TlAgMgF6 (P42nm, #102) by r²SCAN -> mean electron mass 0.60 m_e
ZnMn4F10 (R-3m, #166) by r²SCAN + spin-orbit coupling -> magnetic anisotropy constant 0.050 MJ/m³, magnetic anisotropy energy 0.013 meV per magnetic atom
YRuPO (P4/nmm, #129) by PBEsol+DMFT -> largest lasting moment of a d shell in the paramagnet 0.061 μB, largest instantaneous moment of a d shell 1.441 μB, mass enhancement of the quasiparticles 1.087
SrGeNb2O8 (C2/m, #12) by r²SCAN -> lowest optical phonon at the zone centre (negative if imaginary) 61.00 cm⁻¹, mean electronic relative permittivity 3.377, long-wavelength refractive index (mean over directions) 1.838
LiP5 (Pna21, #33) by r²SCAN -> gap slope with pressure -72.7 meV/GPa, theoretical gap slope with log volume 2.69 eV, theoretical least direct gap slope with log volume 2.68 eV, hydrostatic bulk modulus 37.1 GPa
RbPuGeS3 (P21/m, #11) by r²SCAN+rVV10 shifted to the HSE06 gap -> theoretical onset above band gap 0.19 eV, direct absorption at 589 nm 4.7 per μm, efficiency of an ideal solar cell 0.5 μm thick by direct absorption 26.8 %
MgZr2N (R-3m), (10-11) surface, ending in Zr over N by r²SCAN -> work function 3.27 eV
SmYBr3 (C2/m, #12) by r²SCAN+rVV10 shifted to the HSE06 gap (remark: 4f levels left out) -> theoretical onset above band gap 0.17 eV, onset of direct absorption at 10 per μm 1.39 eV, direct absorption at 589 nm 20 per μm, efficiency of an ideal solar cell 0.5 μm thick by direct absorption 27.7 %
CaS(100) [Fm-3m]/Sr2NI(10-11) [R-3m] interface, lattice match 2 by r²SCAN+rVV10 with HSE06 band edges -> valence offset (film less substrate) -1.87 eV, conduction offset (film less substrate) -1.27 eV
Mg2AlSi (P21/m, #11) by r²SCAN -> field gradient Vzz (Al) -1.32 ×10²¹ V/m², field gradient's asymmetry (Al) 0.73, quadrupole coupling size (Al) 4.68 MHz, highest NQR line (Al) 1.29 MHz, field gradient Vzz (Si) -1.17 ×10²¹ V/m², field gradient's asymmetry (Si) 0.89
inverse spinel CuGa2O4 (Imma, #74), at 600 K by r²SCAN -> median free path (heat carriers) 55 nm, median speed (heat carriers) 3.7 km/s, median lifetime (heat carriers) 13 ps
monoclinic Cu2SiS3 (Cc, #9), hydrogen interstitial defect (H_{i}), in the growth that favours it most by r²SCAN with HSE06 band edges -> formation energy with Fermi level at valence band top (charge +1) 0.92 eV, formation energy with Fermi level at valence band top (charge -1) 2.81 eV